Computed values

DFT-r2SCAN predicts that CdMg5O6 (space group P-3m1, no. 164) has a bulk elastic modulus of 162 GPa.
DFT-r2SCAN gives Ga2Ca3Si2 (space group Immm, no. 71) a bulk elastic modulus of 55 GPa.
DFT-r2SCAN predicts that Pt3Rh7 (space group C2/m, no. 12) has a bulk elastic modulus of 281 GPa.
DFT-r2SCAN predicts that PdCo3Si4 (space group R3) has a bulk elastic modulus of 224 GPa.
PET-OMAD-S (machine-learned potential) gives PdMg2Si2 (space group P4/mbm, no. 127) a bulk elastic modulus of 93 GPa.
DFT-r2SCAN predicts that yttrium francisite (YCu3O8Se2Cl) has a bulk elastic modulus of 94 GPa.
DFT-r2SCAN gives Tl3Sc2SbS6 (space group C2/m) a bulk elastic modulus of 53 GPa.
DFT-r2SCAN predicts that AlIrLa (space group Pnma, no. 62) has a bulk elastic modulus of 102 GPa.